{"formula": "SnMoSe4 (tin molybdenum selenide)", "sg": "No. 8", "case": "P = 2 GPa", "xc": "r2SCAN+rVV10", "remark": "doubtful: two programs disagree under rev-vdW-DF2", "maximum distance from Sn to its first-shell neighbors [angstrom]": 2.816}